Q: What does HSE06 give for Rh2CoFe5 [P42/mmc] (remark: another spin order may be lower)?
A: The total magnetic moment per formula unit is 19.07 μB.

Q: What does r2SCAN+rVV10 give for MnBa3Se5 [I4/mcm]?
A: The total magnetic moment per formula unit is 0.00 μB.

Q: What does r2SCAN give for Mn3W3B4 [Amm2]?
A: The total magnetic moment per formula unit is 0.00 μB.

Task: estimate the r2SCAN result for GaAl2Ni3Fe3Ta3 [Imm2] (remark: another spin order may be lower).
Answer: total magnetic moment per formula unit 5.98 μB